Calculated properties

Mn₂CoPt₉ (P4/mmm, #123) by r2SCAN -> NN Co–Pt separation 2.73 angstrom, Pt–Pt nearest-neighbor distance 2.73 angstrom, NN Mn–Pt separation 2.75 angstrom
La₂O₂(CO₃) (lanthanum dioxide carbonate) (Ama2, #40), negative charge carriers (e⁻) by HSE06+SOC -> maximum power factor divided by relaxation time at room temperature 10 ×10¹⁰ W/(m K² s), maximum power factor divided by relaxation time at 600 K 23 ×10¹⁰ W/(m K² s), maximum power factor divided by relaxation time at 900 K 32 ×10¹⁰ W/(m K² s)
Zn₀.₁₂₅Mg₀.₈₇₅V₂O₄ (I4₁/a, #88), disordered solid solution by HSE06 -> calculated electronic band gap 2.8 eV
LiBGeO₄ (I4̄, #82), +0.5% equibiaxial strain in (110) by HSE06@PBE -> calculated electronic band gap 6.6 eV
Ce2Lu10Pt3Al2Sn7O42 (P-3m1) by r2SCAN -> net magnetic moment μ 0.0 μB per atom
largely disordered Hf₃Ni/a-Al₂O₃ stack, with 7 interfacial O atoms per nm² by r2SCAN (remark: a learned potential made the glass; this method failed its lab check) -> Φ_m,eff 3.565 eV
CaMgGeO4 (Pnma), electrons by r2SCAN+SOC -> thermopower at room temperature for a doping level of 1e+18 cm⁻³ -386 μV/K, thermopower at room temperature for a doping level of 1e+19 cm⁻³ -197 μV/K, thermopower at room temperature for a doping level of 1e+20 cm⁻³ -61 μV/K
MgCrN₂ (P6₃/mmc, #194) by r2SCAN -> V/N 9 Å^3/atom
SrCa₂F₆ (I4/mmm, #139) by r2SCAN -> electron Fröhlich coupling constant 3.89, conduction-band polaron binding energy 225 meV, m*_pol (electron) 1.5 m_0, ⟨ħω_LO⟩ 55 meV
Co₂SbAsS₂ (P2₁, #4) by HSE06 -> min. optical phonon freq. at Γ (imag. as negative) 132.6 cm⁻¹
amorphous Sb51Se49 by r2SCAN+rVV10 (remark: a learned potential made the glass) -> ρ 5.466 g/cm^3, E-modulus 22.599 GPa, mean coordination 2.673, mean bond length ⟨d⟩ 2.707 angstrom, formation energy E_f -0.123 eV atom⁻¹
SrPdAgAs₂ (P4/nmm, #129) by r2SCAN -> rigidity modulus 30.7 GPa, E-modulus 81.9 GPa, Poisson ratio 0.33, mass density 7.13 g/cm^3, bulk modulus under hydrostatic loading 81.2 GPa, universal anisotropy index (5G_V/G_R + K_V/K_R − 6) 0.22
R-3c LaAlO3(11-20) on F-43m BN(110) by r2SCAN+rVV10 with HSE06 band edges -> valence band offset E_v(LaAlO₃) − E_v(BN) -1.89 eV, conduction band offset E_c(LaAlO₃) − E_c(BN) -2.43 eV
BaMg2RuGa (P4/mmm) by r2SCAN -> interband ε_2 at 0.5 eV 11, interband ε_2 at 0.75 eV 11, interband ε_2 at 1 eV 7.7, interband ε_2 at 1.25 eV 6.2, interband ε_2 at 1.5 eV 8.1, interband ε_2 at 2 eV 6.8
CaLa₃Sn₁₂ (P4/mmm, #123) by r2SCAN -> unscreened plasma energy of the conduction electrons 6.15 eV, energy of the lowest-lying plasmon 13.39 eV, −ε_1/ε_2 at 633 nm 0.95, solar absorptance of an opaque sample 24 %, luminous transmittance of a 10 nm thick film 20 %, width of the photon-energy range with hyperbolic dispersion 0.00 eV
NdCuOSe (P4/nmm) by r2SCAN shifted to the HSE06 gap -> n_∞ 2.58, ε_∞ 6.66, refractive index n (λ = 589 nm) 2.76, birefringence in the long-wavelength limit 0.109, birefringence at 589 nm 0.158, direct absorption edge (α = 1 μm⁻¹) 2.60 eV
berlinite (aluminium orthophosphate) (P3₁21, #152) by r2SCAN -> calculated smallest direct band-gap energy E_g,dir 6.61 eV
VCr (Pm3̄m, #221) by r2SCAN -> orbital-resolved DOS at E_F for V 3d (eV⁻¹ per V atom) 0.94, orbital-resolved DOS at E_F for Cr 3d (eV⁻¹ per Cr atom) 0.68
MnSnS₃ (Pnma, #62), at 300 kelvin by r2SCAN+rVV10 (remark: metallic, and in good metals electrons carry most of the heat; the lattice part leaves out scattering by electrons, so may be too high) -> κ_L,a 0.88 W m⁻¹ K⁻¹, κ_L along b 4.1 W m⁻¹ K⁻¹, lattice part of the thermal conductivity along c 0.58 W m⁻¹ K⁻¹
RbCrSe₂ (I4̄m2, #119) by r2SCAN -> V/N 28 Å^3/atom
HgCrBr₃ (R3̄, #148) by r2SCAN+U+rVV10 -> m*_DOS (electrons) 6.3 m_0, N_C (300 K) 4e+20 cm⁻³, splitting between the lowest CB and the next like-spin CB 0.00 eV, energy of the opposite-spin conduction band minimum above the CBM 1.24 eV, effective mass of a hole (m*_h) 0.64 m_0, valence band DOS mass 0.78 m_0
La₂YScS₄ (P2/m, #10) by r2SCAN -> width of the photon-energy range with hyperbolic dispersion 0.00 eV, average interband ε₂ between 800 and 2500 nm 9.7
CaCuSi₃ (I4mm, #107) by HSE06 -> electronic DOS in a window of about ±0.2 eV centered on the Fermi energy 0.179 states/eV per atom
Pb₂ZrTiO₆ (lead zirconate titanate 50/50) (R3m, #160), Cu substituting for Ti, at the allowed chemical potentials that minimize its formation energy by r2SCAN with HSE06 band edges -> ΔH_f (E_F = E_VBM + E_g/2) 0.51 eV
RhSF (P3m1, #156) by r2SCAN+rVV10 -> lattice strain on going from bulk to free-standing monolayer 0.0 %, d_interlayer (bulk) 4.82 angstrom, closest atomic contact between neighboring layers 3.08 angstrom
CoAu₃ (Pm3̄m, #221), fixed CoPt₃ cell by r2SCAN+rVV10 (remark: doubtful) -> spin polarization P close to the Fermi level -31.29 %
antiperovskite Sm₃InN by r2SCAN -> principal component of the electric field gradient at the indium site 0.00 ×10²¹ V/m², principal component of the electric field gradient at the nitrogen site 0.00 ×10²¹ V/m²
Mo₅Sn (Cmmm, #65) by r2SCAN -> V/N 16 Å^3/atom
TiGeO₄ (I4̄m2, #119) by HSE06 -> calculated smallest direct band-gap energy E_g,dir 4.28 eV, calculated band gap in the presence of spin-orbit coupling 4.02 eV
CaAl2O(BO3)2 (R-3c), neutral B vacancy, B-rich by r2SCAN -> ΔE_f without atomic relaxation 11.84 eV, change in total magnetic moment 1 μ_B
CsKGeSe₂S (C2/m, #12) by r2SCAN+rVV10 shifted to the HSE06 gap -> n_∞ 2.03, ε_∞ 4.13, refractive index n (λ = 589 nm) 2.12, birefringence in the long-wavelength limit 0.166, birefringence at 589 nm 0.203, Abbe number (ν_d) 15
NaTlPb₂Cl₆ (R3, #146) by r2SCAN shifted to the HSE06 gap+SOC -> direct absorption edge (α = 1 μm⁻¹) 3.20 eV, calculated offset of the absorption onset above the band gap 0.03 eV, direct absorption edge (α = 10 μm⁻¹) 3.77 eV, direct optical absorption coefficient α at λ = 589 nm 0.00 per μm, photovoltaic efficiency limit of a 0.5 μm film from direct optical transitions 2.6 %